Computed values

LaNdRhIrO6 (space group No. 8) / r²SCAN / unit cell volume (20 atoms): 244.6 Å³
HfNbZrTiO8 (space group No. 6) / GGA-PBEsol / volume of the unit cell (Z = 1): 130.8 Å³